compound  space group  functional  spin Hall conductivity σ$_{SH}$ from the r2SCAN meta-GGA [ħ/e S/cm]  r2SCAN spin Hall conductivity with spin polarization parallel to the spin current [ħ/e S/cm]
LaPdBi$_2$  P4/nmm, no. 129  r2SCAN, intrinsic part, bands filled at 300 K  -192  77
ThSe  Fm$\bar{3}$m, no. 225  r2SCAN, intrinsic part, bands filled at 300 K  -267  0